When CoAuS2 (R-3m) is calculated with DFT (r2SCAN), the phonon contribution to the entropy (T = 50 K) is 16.4 J/(mol K), the phonon contribution to the entropy (T = 100 K) is 38.0 J/(mol K), the phonon contribution to the entropy (T = 200 K) is 78.0 J/(mol K), the phonon contribution to the entropy (T = 298 K) is 110.0 J/(mol K), the phonon contribution to the entropy (T = 600 K) is 174.4 J/(mol K) and the phonon contribution to the entropy (T = 1000 K) is 224.0 J/(mol K).

Measurements on Ta2GaC (P63/mmc) find a density of 13.05 g/cm³ (theoretical density from lattice parameters). We ran DFT (r2SCAN) on Ta2GaC MAX phase (P63/mmc) and found that its E above hull is 0.0 meV atom⁻¹, its atomization energy per atom is 7.17 eV atom⁻¹, its D(E_F) is 0.38 per eV per atom, its unrenormalized Sommerfeld coefficient γ_0 is 3.52 mJ/(mol K²), its crystallographic density D_x is 13 g cm⁻³ and its formation energy per atom including spin-orbit coupling is -0.578 eV atom⁻¹.

We ran DFT (r2SCAN) on Ga2Al2Sn (P4/mbm) and found that its E above hull is 164 meV atom⁻¹, its atomization energy per atom is 3.06 eV atom⁻¹, its D(E_F) is 0.35 per eV per atom, its unrenormalized Sommerfeld coefficient γ_0 is 4.15 mJ/(mol K²), its crystallographic density D_x is 5.42 g cm⁻³ and its formation energy per atom including spin-orbit coupling is 0.165 eV atom⁻¹.

When Ga4Fe4N (I4/mmm) is calculated with PBEsol+DMFT, the electronic specific heat coefficient is 45.675 mJ/(mol K²).

When LaZrPd6 (P4/mmm) is calculated with DFT (r2SCAN), the E above hull is 5 meV atom⁻¹, the atomization energy per atom is 5.11 eV atom⁻¹, the D(E_F) is 0.20 per eV per atom, the unrenormalized Sommerfeld coefficient γ_0 is 3.68 mJ/(mol K²) and the crystallographic density D_x is 10.47 g cm⁻³.

We ran r2SCAN+rVV10 on amorphous Si84Zr16 oxynitride with 79% N (remark: a learned potential made the glass) and found that its phonon entropy S_ph (T = 300 K) is 1.41 k_B per atom and its zero-point vibrational energy is 104 meV atom⁻¹.

We ran r2SCAN+rVV10 on non-crystalline 82.6ZrO2·8.7La2O3·8.7HfO2 (remark: a learned potential made the glass) and found that its phonon entropy S_ph (T = 300 K) is 2.41 k_B per atom and its zero-point vibrational energy is 65.2 meV atom⁻¹.

We ran PBEsol+DMFT on Nb2Mn3Ge (R-3m) and found that its electronic specific heat coefficient is 82.44 mJ/(mol K²).

When Ni2Pd6Zn (Fmmm) is calculated with DFT (r2SCAN), the E above hull is 21 meV atom⁻¹, the atomization energy per atom is 4.08 eV atom⁻¹, the D(E_F) is 0.79 per eV per atom, the unrenormalized Sommerfeld coefficient γ_0 is 16.74 mJ/(mol K²) and the crystallographic density D_x is 10.95 g cm⁻³.

When MoPt (P-6m2) is calculated with PBEsol+DMFT, the electronic specific heat coefficient is 3.884 mJ/(mol K²).

When YSc4Zn5 (P4/mmm) is calculated with DFT (r2SCAN), the E above hull is 7 meV atom⁻¹, the atomization energy per atom is 3.16 eV atom⁻¹, the D(E_F) is 0.79 per eV per atom, the unrenormalized Sommerfeld coefficient γ_0 is 18.7 mJ/(mol K²) and the crystallographic density D_x is 5.13 g cm⁻³.

We ran DFT (r2SCAN) on BaZnGe3 (I4mm) and found that its E above hull is 66 meV atom⁻¹, its atomization energy per atom is 3.38 eV atom⁻¹, its D(E_F) is 0.31 per eV per atom, its unrenormalized Sommerfeld coefficient γ_0 is 3.60 mJ/(mol K²) and its crystallographic density D_x is 6.19 g cm⁻³.

When Hf3NiAu2Zn3 (P-62m) is calculated with DFT (r2SCAN), the E above hull is 33 meV atom⁻¹, the atomization energy per atom is 4.32 eV atom⁻¹, the D(E_F) is 0.58 per eV per atom, the unrenormalized Sommerfeld coefficient γ_0 is 12.42 mJ/(mol K²), the crystallographic density D_x is 12.89 g cm⁻³ and the formation energy per atom including spin-orbit coupling is -0.457 eV atom⁻¹.

We ran r2SCAN+rVV10 on non-crystalline 37.9Al2O3·62.1SiO2 (remark: a learned potential made the glass) and found that its phonon entropy S_ph (T = 300 K) is 1.66 k_B per atom and its zero-point vibrational energy is 97.6 meV atom⁻¹.

When Ni2CuMg3 (P-3m1) is calculated with PBEsol+DMFT, the electronic specific heat coefficient is 7.692 mJ/(mol K²).

We ran DFT (r2SCAN) on Y2PtGe2 (P4/mbm) and found that its E above hull is 88 meV atom⁻¹, its atomization energy per atom is 5.38 eV atom⁻¹, its D(E_F) is 0.42 per eV per atom, its unrenormalized Sommerfeld coefficient γ_0 is 4.90 mJ/(mol K²), its crystallographic density D_x is 8.53 g cm⁻³ and its formation energy per atom including spin-orbit coupling is -1.038 eV atom⁻¹.